Computed values

γ-Mg2SiO4 was studied in DFT (r2SCAN), where its mass-specific isochoric heat capacity at 298 K equals 0.810 J g⁻¹ K⁻¹.

Within DFT (r2SCAN), Na2UO2Se2 in C2/m is found to have a mass-specific isochoric heat capacity at 298 K of 0.330 J g⁻¹ K⁻¹.

SrGeF6 in R-3 was studied in DFT (r2SCAN), where its mass-specific isochoric heat capacity at 298 K equals 0.595 J g⁻¹ K⁻¹.

Within DFT (r2SCAN), Li2SrGeS4 in I-42m is found to have a mass-specific isochoric heat capacity at 298 K of 0.583 J g⁻¹ K⁻¹.

Within DFT (r2SCAN), Ba2SrSi6O12N2 in P-3 is found to have a mass-specific isochoric heat capacity at 298 K of 0.499 J g⁻¹ K⁻¹.

MgCdGe2As4 in I-4 was studied in r²SCAN+rVV10, where its mass-specific isochoric heat capacity at 298 K equals 0.319 J g⁻¹ K⁻¹.

Within r²SCAN+U, MnVF4 in P21/c is found to have a mass-specific isochoric heat capacity at 298 K of 0.706 J g⁻¹ K⁻¹.

Within DFT (r2SCAN), PbCu3V2O8Cl2 in Ibam is found to have a mass-specific isochoric heat capacity at 298 K of 0.451 J g⁻¹ K⁻¹.